Calculated properties

According to a search for surface states (r2SCAN), alpha-PbAlO(BO3) (remark: may differ on a face or cut of like energy) has a computed extension of empty surface states into the gap from the conduction band edge of 0.00 eV, a computed extension of filled surface states into the gap from the valence band edge of 1.48 eV and a computed total extent of surface states into the band gap of 1.48 eV.